First-principles data

Within r2SCAN, the neodymium magnesium ruthenium oxide Nd2MgRuO6 (P21/c) is found to have a site moments without 4f moments (Ru) of 1.15 μB.